Simulation summary

Calculations on GaHf3N2 (space group P63/mmc) with r2SCAN+rVV10 yield a second-highest principal plasma energy divided by the highest of 1, a solar absorptance α$_{s}$ (flat surface) of 40 %, a visible light transmission (VLT) at 10 nm film thickness of 17 %, a localized surface plasmon resonance quality factor −ε$_{1}$/ε$_{2}$ at 633 nm of 0.10, a power reflection coefficient at 633 nm of 60 % and an absolute reflectance anisotropy between polarizations at 633 nm of 4 points.